DFT results

## tetragonal Co₂IrSc₅ (I4/mcm, No. 140)
r2SCAN results
volume of the unit cell (Z = 4): 589.1 Å³

## ZnMg4Se2Te3 (I-4m2)
MACE-MPA-0 (machine-learned potential) results
volume of the unit cell: 607.7 Å³
number of formula units Z: 2

## carlfriesite (CaO₈Te₃)
r2SCAN results
volume of the unit cell (Z = 4): 647.0 Å³
volume per atom: 13.48 Å³

## rhombohedral CdSe₂Zn (R3m, No. 160)
MACE-MPA-0 (machine-learned potential) results
volume of the unit cell (hexagonal axes): 322.2 Å³
number of formula units Z: 3
volume per atom: 26.85 Å³

## orthorhombic Al₃La₂Y (Cmmm, No. 65)
r2SCAN results
volume of the unit cell (24 atoms): 629.8 Å³

## hexagonal HfSe (P6₃/mmc, No. 194)
HSE03 results
volume of the unit cell: 75.42 Å³
number of atoms in the cell: 4
volume per atom: 18.86 Å³

## monoclinic GdH₂NO₅ (P2₁, No. 4)
PBEsol results
volume of the unit cell: 178.2 Å³
number of formula units Z: 2

## orthorhombic AgCuPt₄Ti₄ (Pmm2, No. 25)
HSE06 results
volume of the unit cell: 152.1 Å³
number of atoms in the cell: 10
volume per atom: 15.21 Å³

## ScZrPt4 (F-43m)
PET-OMat-S (machine-learned potential) results
volume of the unit cell: 423.5 Å³
number of formula units Z: 4

## TaWC2 (R-3m)
PET-MAD-S 1.6 (machine-learned potential) results
volume of the unit cell (hexagonal axes, Z = 3): 128.4 Å³

## orthorhombic SSe₂Sn₅Te₂ (Imm2, No. 44)
PBEsol results
volume of the unit cell: 554.6 Å³
number of atoms in the cell: 20

## K5AgS3 (P-62m)
r2SCAN results
volume of the unit cell (Z = 1): 294.5 Å³

## rhombohedral AsCaInS (R3m, No. 160)
PET-MAD-S 1.6 (machine-learned potential) results
volume of the unit cell (hexagonal axes, 12 atoms): 359.7 Å³

## monoclinic GeHf₂S₄Se₂ (Cm, No. 8)
HSE06+D3(BJ) results
volume of the unit cell (18 atoms): 396.6 Å³

## tetragonal Nb₂Te (P4/nmm, No. 129)
optB88-vdW results
volume of the unit cell: 135.7 Å³
number of formula units Z: 2

## chalcopyrite zinc silicon diphosphide (I4̄2d, No. 122)
MACE-MPA-0 (machine-learned potential) results
volume of the unit cell (Z = 4): 313.4 Å³

## tetragonal FeNi₄S₄ (P4mm, No. 99)
r2SCAN results
volume of the unit cell: 137.4 Å³
number of formula units Z: 1

## cubic Ga₄NP₃ (P4̄3m, No. 215)
SevenNet-l3i5 (machine-learned potential) results
volume of the unit cell: 145.1 Å³
number of atoms in the cell: 8

## tetragonal BaS₂Sr (P4/mmm, No. 123)
r²SCANh results
volume of the unit cell: 121.9 Å³
number of formula units Z: 1
volume per atom: 30.47 Å³

## monoclinic Au₂CuPd₂ (C2/m, No. 12)
EAM (force field) results
volume of the unit cell (Z = 4): 301.9 Å³
volume per atom: 15.10 Å³

## tetragonal Ir₅Pt₃ (I4̄m2, No. 119)
r2SCAN results
volume of the unit cell: 234.7 Å³
number of atoms in the cell: 16
volume per atom: 14.67 Å³

## triclinic Al₅AsGaP₅ (P1, No. 1)
PBEsol results
volume of the unit cell: 249.4 Å³
number of atoms in the cell: 12

## orthorhombic BiIn₂S₄ (Imma, No. 74)
PET-MAD-S 1.6 (machine-learned potential) results
remark: doubtful: it relaxed to a cell whose proportions differ from the given one's by over 8%
volume of the unit cell (28 atoms): 725.1 Å³

## tetragonal thallium monoselenide (I4/mcm, No. 140)
PBE results
volume of the unit cell (Z = 8): 487.2 Å³
volume per atom: 30.45 Å³